| Formula | Symmetry | Case | Functional | Remark | Result |
|---|---|---|---|---|---|
| Au4 Ba2 Ga1 In2 Zn1 | C222 | (001)-plane biaxial strain: +1% | r2SCAN | - | DOS within ~0.2 eV of EF 0.524 states/eV per atom; energy relative to the unstrained structure 0.708 meV atom⁻¹; average of the two in-plane principal stresses (tension taken as positive) 0.332 GPa |
| Ga5 W2 | P4/mbm | - | r2SCAN | - | single-crystal elastic constant C11 257 GPa; single-crystal elastic constant C12 110 GPa; single-crystal elastic constant C13 72.6 GPa; single-crystal elastic constant C33 403 GPa; single-crystal elastic constant C44 49.6 GPa; single-crystal elastic constant C66 88.9 GPa |
| Br6 Cl2 Os1 | P2₁/c | - | r²SCAN+rVV10 | - | magnitude of the Os spin magnetic moment with spin-orbit coupling 0.99 μ_B; magnitude of the Cl spin magnetic moment with spin-orbit coupling 0.16 μ_B |
| Ag1 In3 Sb2 Te2 | P4̄m2 | - | HSE06 | - | calculated electronic band gap 0.45 eV |
| Cu2ZnSnS2Te2 | Fmm2 | - | r2SCAN | - | min. optical phonon freq. at Γ (imag. as negative) 56.86 cm-1 |
| F6 La1 Sc1 | Fm3̄m | - | r2SCAN | - | principal component of the electric field gradient at the lanthanum site 0.00 ×10²¹ V/m²; principal component of the electric field gradient at the scandium site 0.00 ×10²¹ V/m²; principal component of the electric field gradient at the fluorine site 4.00 ×10²¹ V/m²; asymmetry parameter η of the F EFG tensor 0.00 |
| As4 Mg2 Si1 Sn1 | I4̄ | - | r²SCAN+rVV10 | - | rms vibrational amplitude of arsenic in the c direction at 298 K 0.104 Å; rms thermal displacement of As atoms normal to the c axis at 298 K 0.099 Å |
| Ag1 O8 V3 | P2₁/m | - | r2SCAN | - | ε(0) 41.6 |
| Sc1 Te1 | P4/nmm | - | r²SCAN+rVV10 | - | intraband plasma frequency 3.57 eV; square root of the mean-square Fermi velocity 4.48 ×10⁵ m/s; bulk resistivity × electron mean free path 18.3 ×10⁻¹⁶ Ω m²; minimum plasma frequency 1.73 eV; largest intraband plasma frequency 4.20 eV; best-axis ρλ 13.8 ×10⁻¹⁶ Ω m² |
| B3 H18 Li1 Mg1 N2 | P6₃/m | hole transport | HSE06 + SOC | The holes are so heavy that they may hop rather than move in bands, which the calculation assumes | maximum PF/τ at 300 K 10 ×10¹⁰ W/(m K² s); maximum PF/τ at 600 K 13 ×10¹⁰ W/(m K² s); maximum PF/τ at 900 K 15 ×10¹⁰ W/(m K² s) |
| LuO2 | C2/m | Ca substituting for Lu, 1 in 8 | HSE06 | - | calculated max. energy gap near EF 5.515 eV; calculated gap between the highest occupied and lowest unoccupied levels 0.000 eV; total spin magnetic moment of the cell 1 μ_B; maximum site-projected spin moment 0.139 μ_B |
| HfO2 | P21/c | Ag migration by the interstitial mechanism, monoclinic, charge +1 | HSE06 | - | migration energy (Em) for three-dimensional transport 2.56 eV |
| Co1 Sn1 Zr1 | Pnma | - | r2SCAN | - | magnetic moment 0.00 μ_B/atom |
| Ba1 Se1 Te1 | Imm2 | - | r²SCAN+rVV10 | has imaginary modes; without LO-TO splitting | top zone-centre optical mode 153 cm-1 |
| SrCa | Pmma | - | r2SCAN | - | visible light transmittance of a 10 nm film 48 %; hyperbolic bandwidth 0.00 eV; interband ε2 averaged over 800–2500 nm 27 |
| Ag1 Cu1 F3 | P1̄ | - | r2SCAN | - | single-crystal elastic constant C44 21.3 GPa; single-crystal elastic constant C55 21.1 GPa; single-crystal elastic constant C66 20.9 GPa; single-crystal elastic constant C14 -2.6 GPa; single-crystal elastic constant C15 -1.5 GPa; single-crystal elastic constant C16 -5.9 GPa |